Computed values

According to r²SCAN, Ga2CuRhLa (P4/nmm, #129) has a 11 component of the elastic stiffness tensor in Voigt notation of 173 GPa, a 12 component of the elastic stiffness tensor in Voigt notation of 63.8 GPa, a 13 component of the elastic stiffness tensor in Voigt notation of 80.3 GPa, a 33 component of the elastic stiffness tensor in Voigt notation of 133 GPa, a 44 component of the elastic stiffness tensor in Voigt notation of 46.8 GPa and a 66 component of the elastic stiffness tensor in Voigt notation of 48.2 GPa.

According to r²SCAN, Zn9AuPd2 (P4/mmm, #123) has a 11 component of the elastic stiffness tensor in Voigt notation of 153 GPa, a 12 component of the elastic stiffness tensor in Voigt notation of 102 GPa, a 13 component of the elastic stiffness tensor in Voigt notation of 122 GPa, a 33 component of the elastic stiffness tensor in Voigt notation of 143 GPa, a 44 component of the elastic stiffness tensor in Voigt notation of 63.2 GPa and a 66 component of the elastic stiffness tensor in Voigt notation of 55.2 GPa.

According to r²SCAN, Ir2Ni2W3 (Cmmm, #65) has a 44 component of the elastic stiffness tensor in Voigt notation of 81.5 GPa, a 55 component of the elastic stiffness tensor in Voigt notation of 177 GPa and a 66 component of the elastic stiffness tensor in Voigt notation of 178 GPa.

At the r²SCAN level, Ga7In5 (P1, #1) shows a 24 component of the elastic stiffness tensor in Voigt notation of -1.2 GPa, a 25 component of the elastic stiffness tensor in Voigt notation of 1.9 GPa, a 26 component of the elastic stiffness tensor in Voigt notation of -10.5 GPa and a 35 component of the elastic stiffness tensor in Voigt notation of -2.2 GPa.

According to r²SCAN, Ca3Au2In4 (C2/m) has a 44 component of the elastic stiffness tensor in Voigt notation of 31.5 GPa, a 55 component of the elastic stiffness tensor in Voigt notation of 30.4 GPa, a 66 component of the elastic stiffness tensor in Voigt notation of 29.8 GPa, a 15 component of the elastic stiffness tensor in Voigt notation of -8.9 GPa, a 25 component of the elastic stiffness tensor in Voigt notation of -8.7 GPa and a 35 component of the elastic stiffness tensor in Voigt notation of -15.7 GPa.

At the r²SCAN level, Zr3Ge (I-4) shows a 16 component of the elastic stiffness tensor in Voigt notation of 2.7 GPa.

According to r²SCAN, CrMgO4 (C2/m, #12) has a 46 component of the elastic stiffness tensor in Voigt notation of -3.1 GPa.

According to r²SCAN, Nd4Al2O9 (P21/c) has a 46 component of the elastic stiffness tensor in Voigt notation of 2.4 GPa.

At the r2SCAN+rVV10 level, C14H18N2O (P-1, #2) shows a 45 component of the elastic stiffness tensor in Voigt notation of -0.8 GPa, a 46 component of the elastic stiffness tensor in Voigt notation of -0.3 GPa and a 56 component of the elastic stiffness tensor in Voigt notation of -3.0 GPa.

At the r²SCAN level, hexagonal NiMg2 (P6222, #180) shows a 11 component of the elastic stiffness tensor in Voigt notation of 123 GPa, a 12 component of the elastic stiffness tensor in Voigt notation of 45.7 GPa, a 13 component of the elastic stiffness tensor in Voigt notation of 41.6 GPa, a 33 component of the elastic stiffness tensor in Voigt notation of 132 GPa and a 44 component of the elastic stiffness tensor in Voigt notation of 21.4 GPa.

At the r²SCAN level, PdCo6Ti5 (Cmmm, #65) shows a 44 component of the elastic stiffness tensor in Voigt notation of 95.8 GPa, a 55 component of the elastic stiffness tensor in Voigt notation of 100 GPa and a 66 component of the elastic stiffness tensor in Voigt notation of 54.3 GPa.

At the r2SCAN+rVV10 level, SnAg2GeTe4 (Fmm2, #42) shows a 44 component of the elastic stiffness tensor in Voigt notation of 12.5 GPa and a 66 component of the elastic stiffness tensor in Voigt notation of 9.8 GPa.

At the r2SCAN+rVV10 level, C14H10N2O (P-1, #2) shows a 44 component of the elastic stiffness tensor in Voigt notation of 3.6 GPa, a 55 component of the elastic stiffness tensor in Voigt notation of 10.2 GPa, a 66 component of the elastic stiffness tensor in Voigt notation of 7.5 GPa, a 14 component of the elastic stiffness tensor in Voigt notation of -0.7 GPa, a 15 component of the elastic stiffness tensor in Voigt notation of -8.6 GPa and a 16 component of the elastic stiffness tensor in Voigt notation of -0.4 GPa.

At the r²SCAN level, Sc6O (P-31m, #162) shows a 11 component of the elastic stiffness tensor in Voigt notation of 135 GPa, a 12 component of the elastic stiffness tensor in Voigt notation of 51.9 GPa, a 13 component of the elastic stiffness tensor in Voigt notation of 32.3 GPa, a 33 component of the elastic stiffness tensor in Voigt notation of 151 GPa, a 44 component of the elastic stiffness tensor in Voigt notation of 41.9 GPa and a 15 component of the elastic stiffness tensor in Voigt notation of 0.1 GPa.

At the r2SCAN+rVV10 level, beta-GeS2 shows a 46 component of the elastic stiffness tensor in Voigt notation of -0.8 GPa.

According to r²SCAN, ZrNa2Ge2O7 (P-1, #2) has a 24 component of the elastic stiffness tensor in Voigt notation of 3.6 GPa, a 25 component of the elastic stiffness tensor in Voigt notation of 5.4 GPa, a 26 component of the elastic stiffness tensor in Voigt notation of 0.7 GPa, a 34 component of the elastic stiffness tensor in Voigt notation of -2.0 GPa, a 35 component of the elastic stiffness tensor in Voigt notation of 4.0 GPa and a 36 component of the elastic stiffness tensor in Voigt notation of -7.4 GPa.